| formula | symmetry | method | energy relative to the fcc structure [meV/atom] |
|---|---|---|---|
| Ca | Im-3m | MEAM (force field) | 26.20 |